Calculations on tetragonal Au<sub>3</sub>AgSr<sub>2</sub>Sb<sub>4</sub> in P-4m2, no. 115 with r2SCAN+rVV10 yield a Sr 4d contribution to N(E<sub>F</sub>) in states per eV per Sr atom of 0.17, an Ag 4d contribution to N(E<sub>F</sub>) in states per eV per Ag atom of 0.074, an Au 5d contribution to N(E<sub>F</sub>) in states per eV per Au atom of 0.11, a Sb 5s contribution to N(E<sub>F</sub>) in states per eV per Sb atom of 0.039 and a Sb 5p contribution to N(E<sub>F</sub>) in states per eV per Sb atom of 0.44.
Calculations on ZrRhAu in I4mm with r2SCAN meta-GGA yield a Zr 4d contribution to N(E<sub>F</sub>) in states per eV per Zr atom of 0.71, a Rh 4d contribution to N(E<sub>F</sub>) in states per eV per Rh atom of 0.77 and an Au 5d contribution to N(E<sub>F</sub>) in states per eV per Au atom of 0.044.
Calculations on monoclinic AlZn<sub>2</sub>Ba<sub>2</sub> in C2/m, no. 12 with r2SCAN meta-GGA yield a Ba 5d contribution to N(E<sub>F</sub>) in states per eV per Ba atom of 1.05, a Zn 3d contribution to N(E<sub>F</sub>) in states per eV per Zn atom of 0.011 and an Al 3p contribution to N(E<sub>F</sub>) in states per eV per Al atom of 0.95.
With r2SCAN meta-GGA, we obtain for hexagonal Co<sub>2</sub>Gd<sub>2</sub>Br in P-6m2, no. 187 a Gd 5d contribution to N(E<sub>F</sub>) in states per eV per Gd atom of 1.01, a Gd 4f contribution to N(E<sub>F</sub>) in states per eV per Gd atom of 0.026, a Co 3d contribution to N(E<sub>F</sub>) in states per eV per Co atom of 1.43 and a Br 4p contribution to N(E<sub>F</sub>) in states per eV per Br atom of 0.064.